Simulation summary

Ca₂CoAl₄Ge₂ (space group I4/mmm) by r2SCAN meta-GGA → unit cell volume (18 atoms) 338.8 Å³
C₁₇H₁₂Cl₂FeO (space group P1̄) by r²SCAN+rVV10 → unit cell volume (66 atoms) 669.2 Å³
LuMnOTe2 (space group C2/m) by r2SCAN meta-GGA → unit cell volume (20 atoms) 440.0 Å³, volume per atom 22.00 Å³
Mg₅Y (space group C2/m) by DFT (PBEsol) → unit cell volume 289.2 Å³, number of atoms in the cell 12, volume per atom 24.10 Å³
Mg₂SeTe (space group P3m1) by r²SCAN-L → unit cell volume 117.8 Å³, number of formula units Z 1
BiInTeSe (space group R3m) by SevenNet-0 (machine-learned potential) (remark: doubtful: it relaxed to a cell whose proportions differ from the given one's by over 8%) → unit cell volume (hexagonal axes, 12 atoms) 397.4 Å³
MgY₂CrO₆ (space group P2₁/c) by PBE+U → unit cell volume (20 atoms) 225.8 Å³, volume per atom 11.29 Å³
CoGe₂ (cobalt digermanide) (space group Cmce) by r2SCAN meta-GGA → unit cell volume 338.9 Å³, number of formula units Z 8
VNbN₂ (space group Pmm2) by DFT (PBEsol) → unit cell volume 38.20 Å³, number of formula units Z 1, volume per atom 9.549 Å³
HfTaVC₃ (space group C2/c) by PET-MAD-S 1.6 (machine-learned potential) → unit cell volume (Z = 4) 259.7 Å³
CsTlCl₃ (cesium thallium trichloride) (space group Pm3̄m) by MACE-MPA-0 (machine-learned potential) → unit cell volume 176.1 Å³, number of atoms in the cell 5
Co₃Fe (space group Pm3̄m) by DFT-LDA → unit cell volume (4 atoms) 40.58 Å³
CdZnSSe (space group Pmn2₁) by PET-OMAD-S (machine-learned potential) → unit cell volume 187.8 Å³, number of formula units Z 2
HfTe3Se (space group Ama2) by optB88-vdW → unit cell volume (Z = 4) 614.9 Å³, volume per atom 30.74 Å³
CsAcVS4 (space group P21/m) by r²SCAN+rVV10 → unit cell volume (Z = 2) 416.9 Å³, volume per atom 29.78 Å³
ordered BeTe₀.₂₅Se₀.₇₅ (space group P4̄3m) by PBE+D3(BJ)+SOC → unit cell volume 144.2 Å³, number of atoms in the cell 8